{"formula": "InGaP2", "sg": "Cmmm", "case": "at 3 GPa", "xc": "DFT (r2SCAN)", "static dielectric constant": 10.9}
{"formula": "NdCoSi", "sg": "P4/nmm", "xc": "DFT (r2SCAN)", "resistivity times mean free path along worst axis [×10⁻¹⁶ Ω m²]": 58.9}
{"formula": "cubic SrCaSc4O8", "sg": "#216", "case": "+1.5% (110) biaxial strain", "xc": "DFT-PBEsol", "lowest optical phonon at the zone centre (negative if imaginary) [cm⁻¹]": 148.3}
{"formula": "Ba2Mn3As2O2", "sg": "I4/mmm", "xc": "DFT (r2SCAN)", "calculated band gap [eV]": 0.00}
{"formula": "trigonal YGa3Al2", "sg": "#164", "xc": "r2SCAN-L", "density of states within about 0.4 eV of the Fermi level [states/eV per atom]": 0.249}
{"formula": "trigonal boron monoselenide", "sg": "#164", "xc": "r2SCAN+rVV10", "distance to the next valence band [eV]": 0.92}
{"formula": "orthorhombic BaGeN2", "sg": "#64", "xc": "DFT (r2SCAN)", "mean Bader basin volume (Ba) [Å³]": 24.3, "mean Bader basin volume (Ge) [Å³]": 9.4, "mean Bader basin volume (N) [Å³]": 16.3}
{"formula": "tetragonal Ca2Ni2GeSi", "sg": "#99", "xc": "DFT (r2SCAN)", "reflectance (450 nm) [%]": 37, "reflectance (550 nm) [%]": 54, "reflectance (633 nm) [%]": 47, "reflectance (650 nm) [%]": 45}
{"formula": "VSnSb", "sg": "Fddd", "xc": "DFT (r2SCAN)", "electrons per atom (filled shells, V 3d)": 4.1, "band centre from the Fermi level (filled shells, V 3d) [eV]": -1.83, "electrons per atom (filled shells, Sn 5s)": 1.5, "band centre from the Fermi level (filled shells, Sn 5s) [eV]": -7.41, "electrons per atom (filled shells, Sn 5p)": 2.7, "band centre from the Fermi level (filled shells, Sn 5p) [eV]": -3.52}
{"formula": "SeF", "sg": "P1", "xc": "r2SCAN+rVV10 shifted to the HSE06 gap", "refractive index at 589 nm (at 22° from c)": 2.14, "refractive index at 589 nm (nearly perpendicular to the ac plane)": 2.32, "refractive index at 589 nm (at 9° from a)": 2.86}
{"formula": "rhombohedral MgAl2TiO6", "sg": "#146", "xc": "DFT (r2SCAN)", "static dielectric constant": 14.2}
{"formula": "monoclinic C9H15NO7", "sg": "#4", "xc": "r2SCAN+rVV10", "formation energy [eV/atom]": -0.40}